Calculated properties

compound; symmetry; theory; ρλ figure of merit along the worst transport axis [×10⁻¹⁶ Ω m²]
tetragonal ZnCu3Ba2Ge4; P-4m2, No. 115; DFT-r2SCAN; 33.6